Calculated properties

With DFT-HSE06, we obtain for CsMgTiI6 in C2 a calculated smallest direct band-gap energy E_g,dir of 2.41 eV and a calculated band gap including spin-orbit coupling of 2.35 eV.
With DFT-HSE06, we obtain for RbMnPaN3 in P2_1/m a calculated smallest direct band-gap energy E_g,dir of 2.49 eV and a calculated band gap including spin-orbit coupling of 2.49 eV.
Calculations on Pb2PoTe in I4_1/amd with DFT-HSE06 yield a calculated smallest direct band-gap energy E_g,dir of 0.87 eV.
With DFT-HSE06, we obtain for C12H10Cl2N2S2 in Cc a calculated smallest direct band-gap energy E_g,dir of 3.41 eV and a calculated band gap including spin-orbit coupling of 3.38 eV.
Calculations on AgMgGaTe3 in Cm with DFT-HSE06 yield a calculated smallest direct band-gap energy E_g,dir of 1.09 eV.
With DFT-HSE06, we obtain for Rb3Bi3UTe8 in R-3m a calculated smallest direct band-gap energy E_g,dir of 2.00 eV.
Calculations on HgV2O2F8 in P-1 with DFT-HSE06 yield a calculated smallest direct band-gap energy E_g,dir of 4.88 eV, a calculated band gap including spin-orbit coupling of 4.78 eV and a calculated lowest direct energy gap with spin–orbit effects of 4.78 eV.
With r2SCAN+rVV10, we obtain for Rb2CaYbBi2 in P-4m2 a calculated smallest direct band-gap energy E_g,dir of 0.14 eV and a calculated band gap including spin-orbit coupling of 0.00 eV.
Calculations on TlBi5B10O24 in P-1 with HSE06+D3 yield a calculated smallest direct band-gap energy E_g,dir of 3.34 eV, a calculated band gap including spin-orbit coupling of 3.25 eV, a mass density of 6.31 g/cc and a formation energy with respect to competing phases of 34 meV/atom.
With DFT-HSE06, we obtain for MgBe2N2 in P-3m1 a calculated smallest direct band-gap energy E_g,dir of 6.61 eV.